DFT results

Compound  Symmetry  Functional  Remark  Result
Ta2CoAl3  P63/mmc  EAM (force field)  doubtful: it relaxed to a cell whose proportions differ from the given one's by over 8%  cell volume V 191.7 Å³; number of formula units Z 2
Zn2BN2Cl  C2/c  GGA-PBEsol  -  cell volume V 330.3 Å³; number of formula units Z 4
K3TiPt2  P-3m1  GGA-PBEsol  -  cell volume V 227.8 Å³; number of atoms in the cell 6
SnSiC2  P63mc  GGA-PBEsol  -  cell volume V 104.3 Å³; number of formula units Z 2; volume per atom 13.04 Å³
NiPt  Pm-3m  MEAM (force field)  -  cell volume V (Z = 1) 25.58 Å³
hcp Ta  P63/mmc  GGA-PBEsol  -  cell volume V 36.23 Å³; number of atoms in the cell 2
Al2S3  Imm2  LDA  -  cell volume V (10 atoms) 205.1 Å³; volume per atom 20.51 Å³
Li4IrO4  Cm  r²SCAN  -  cell volume V 177.5 Å³; number of atoms in the cell 18